First-principles data

| formula | space group | method | remark | result |
|---|---|---|---|---|
| tetragonal CsKAl$_2$Pb$_2$ | No. 99 | r²SCAN | - | volume of the unit cell 209.5 Å³; number of formula units Z 1 |
| Hf4ZnGa10Al | P4mm | r²SCAN+rVV10 | - | conventional cell volume (Z = 1) 263.0 Å³ |
| Ga2Al2Sb3As | Fmm2 | GGA-PBE | - | conventional cell volume 908.5 Å³; number of formula units Z 4 |
| orthorhombic Fe$_3$Mn$_2$PdNi$_6$ | No. 25 | HSE | doubtful: the cell isn't fully relaxed | volume of the unit cell (12 atoms) 150.2 Å³; volume per atom 12.52 Å³ |
| cubic ZrAuAl | No. 216 | MACE-MPA-0 (machine-learned potential) | - | conventional cell volume 255.1 Å³; number of atoms in the cell 12 |
| CuFeO2 | C2/m | GGA-PBEsol | - | conventional cell volume 87.36 Å³; number of formula units Z 2 |
| CaLa4Al5 | P4/mmm | r²SCAN | - | unit cell volume 272.8 Å³; number of atoms in the cell 10 |
| orthorhombic Sn$_4$S$_3$Se | No. 65 | MACE-MPA-0 (machine-learned potential) | - | unit-cell volume 413.0 Å³; number of formula units Z 2 |
| KAcPb2 | Fm-3m | r²SCAN+rVV10 | - | volume of the unit cell (16 atoms) 558.7 Å³; volume per atom 34.92 Å³ |
| rhombohedral NbCr$_2$C$_2$ | No. 166 | HSE | - | unit cell volume (hexagonal axes, Z = 3) 153.3 Å³; volume per atom 10.22 Å³ |
| GaAl4AsSb4 | R3m | PET-OMAD-S (machine-learned potential) | - | volume of the conventional unit cell (hexagonal axes) 836.0 Å³; number of atoms in the cell 30 |
| orthorhombic LuMgTiH$_7$ | No. 20 | r²SCAN+rVV10 | - | unit cell volume 649.6 Å³; number of formula units Z 8 |
| hexagonal Pt$_5$Cu | No. 187 | r²SCAN | - | volume of the conventional unit cell 89.03 Å³; number of atoms in the cell 6 |
| orthorhombic CoFeVO$_5$ | No. 62 | r²SCAN+U | - | cell volume V 383.4 Å³; number of formula units Z 4 |
| triclinic Mg$_2$Hf$_5$O$_{12}$ | No. 2 | r²SCAN | - | volume of the unit cell (Z = 1) 219.3 Å³; volume per atom 11.54 Å³ |
| monoclinic KNaZnSe$_2$ | No. 15 | HSE | - | volume of the conventional unit cell (20 atoms) 566.8 Å³ |
| PdIn3 | I4/mmm | optB88-vdW | - | cell volume V (8 atoms) 178.9 Å³; volume per atom 22.36 Å³ |
| rhombohedral SrIrCuZn | No. 160 | PET-MAD-S 1.6 (machine-learned potential) | - | unit cell volume (hexagonal axes, 12 atoms) 253.6 Å³ |
| L10 ZnPt | P4/mmm | MACE-MPA-0 (machine-learned potential) | - | cell volume V (2 atoms) 29.16 Å³ |
| zinc blende aluminum phosphide | - | PET-OMAD-S (machine-learned potential) | - | volume of the unit cell (8 atoms) 163.7 Å³; volume per atom 20.47 Å³ |
| TaNbO5 | Pmc21 | SevenNet-0 (machine-learned potential) | - | cell volume (14 atoms) 261.9 Å³ |
| Zn4SnSiO8 | I-4 | r²SCAN | - | unit cell volume 345.3 Å³; number of formula units Z 2; volume per atom 12.33 Å³ |
| orthorhombic FeAl$_6$ | No. 63 | EAM (force field) | - | cell volume V 472.1 Å³; number of atoms in the cell 28; volume per atom 16.86 Å³ |
| orthorhombic RbNa$_2$CoO$_3$ | No. 59 | PBE+U | - | cell volume (Z = 2) 242.5 Å³ |
| Nb4Rh4SbAs3 | P-43m | r²SCAN | - | unit cell volume 218.0 Å³; number of atoms in the cell 12 |
| TiRu3Al6 | Amm2 | SevenNet-l3i5 (machine-learned potential) | - | volume of the unit cell (Z = 2) 287.1 Å³ |
| Ca6CoCr5O24 | I-4m2 | r²SCAN+U | - | cell volume V 980.6 Å³; number of atoms in the cell 72; volume per atom 13.62 Å³ |
| trigonal Mg$_2$ZnP$_2$ | No. 164 | r²SCAN+rVV10 | - | volume of the conventional unit cell (10 atoms) 181.2 Å³ |
| SrCo7Si3 | P4/nmm | r²SCAN | - | volume of the conventional unit cell (Z = 2) 307.3 Å³ |
| monoclinic barium carbonate (BaCO$_3$) | No. 12 | MACE-MPA-0 (machine-learned potential) | - | volume of the conventional unit cell (Z = 4) 329.3 Å³ |
| tetragonal Cu$_4$TiS$_4$ | No. 121 | r²SCAN | - | cell volume (18 atoms) 309.2 Å³ |
| SrSbO2Br | Cmcm | r²SCAN | - | unit cell volume (20 atoms) 402.0 Å³ |